triclinic SnPbSi₄Ge₆ (P1)
functional: GFN1-xTB (tight binding)
volume of the unit cell: 301.5 Å³
number of formula units Z: 1
volume per atom: 25.13 Å³

tetragonal AuCuAl₂Te₄ (I-42m)
functional: hybrid DFT (HSE06)
unit cell volume: 460.2 Å³
number of formula units Z: 2

tetragonal BaNiPb₃ (I4mm)
functional: DFT (PBEsol)
conventional cell volume: 272.7 Å³
number of formula units Z: 2
volume per atom: 27.27 Å³

Cs4Pa3O10 (I4/mmm)
functional: DFT (r2SCAN)
cell volume (34 atoms): 646.3 Å³
volume per atom: 19.01 Å³

rhombohedral PrCuO₃ (R-3c)
functional: SevenNet-l3i5 (machine-learned potential)
volume of the unit cell (hexagonal axes): 348.4 Å³
number of atoms in the cell: 30
volume per atom: 11.61 Å³

monoclinic Si₃As₄ (C2/m)
functional: DFT (r2SCAN)
cell volume (56 atoms): 1446 Å³

tetragonal CrPt (P4/mmm)
functional: DFT (PBEsol)
unit cell volume (2 atoms): 26.31 Å³
volume per atom: 13.15 Å³

tetragonal SrAm₂Se₄ (I-42d)
functional: r2SCAN+rVV10
unit cell volume: 712.3 Å³
number of atoms in the cell: 28

monoclinic NbTeS₄ (P2₁/c)
functional: DFT (r2SCAN)
cell volume V (24 atoms): 645.8 Å³

rhombohedral Li₃Ni₃AgO₈ (R-3m)
functional: DFT (PBEsol)
unit-cell volume (hexagonal axes, Z = 3): 418.8 Å³
volume per atom: 9.307 Å³

trigonal TiSiC₂ (P3m1)
functional: DFT (PBEsol)
unit cell volume: 46.00 Å³
number of atoms in the cell: 4

hexagonal PtCu (P6₃/mmc)
functional: DFT (r2SCAN)
unit cell volume (Z = 2): 54.52 Å³

tetragonal Cs₂BaSnBr₂Cl₄ (I4/mmm)
functional: PET-MAD-S 1.6 (machine-learned potential)
unit-cell volume: 810.8 Å³
number of atoms in the cell: 20

monoclinic VFeTiO₅ (Cm)
functional: DFT (PBEsol)
unit-cell volume: 351.3 Å³
number of formula units Z: 4

orthorhombic Cd₂HgS₃ (Cmc2₁)
functional: DFT (r2SCAN)
unit-cell volume: 616.9 Å³
number of atoms in the cell: 24

TaNbCN (Pmm2)
functional: SevenNet-0 (machine-learned potential)
volume of the conventional unit cell (Z = 1): 45.76 Å³
volume per atom: 11.44 Å³